1. orthorhombic TaFeB$_{3}$ (Cmcm), double counting: fixed, kelvin: 600, wavelength: 555: r2SCAN+DMFT at 600 K with a fixed double counting, paramagnetic, from the conductivity under 0.5 eV effective plasma frequency ω$_{p}$ from the DMFT optical spectral weight below 0.5 eV 3.82 eV
2. trigonal Bi$_{2}$FeO$_{6}$ (P312), double counting: following, bands: pbesol, kelvin: 600, wavelength: 633: PBEsol+DMFT at 600 K with no U on the anions, paramagnetic, from the conductivity under 0.5 eV effective plasma frequency ω$_{p}$ from the DMFT optical spectral weight below 0.5 eV 1.81 eV